First-principles data

Nb$_2$Zr$_4$C$_3$N$_3$ (space group P3m1, #156) by PET-OMat-S (machine-learned potential) => unit-cell volume 145.4 Å³, number of formula units Z 1
InPO$_4$ (indium phosphate) (space group I4$_1$/amd, #141) by DFT-PBEsol => unit-cell volume 265.7 Å³, number of formula units Z 4
TlBe2BO3F2 (space group R32) by PET-MAD-S 1.6 (machine-learned potential) => unit-cell volume (hexagonal axes, Z = 3) 336.0 Å³, volume per atom 12.44 Å³
Hg$_4$CdS$_4$Se (space group R3m, #160) by PET-OMAD-S (machine-learned potential) => unit-cell volume (hexagonal axes) 775.8 Å³, number of formula units Z 3, volume per atom 25.86 Å³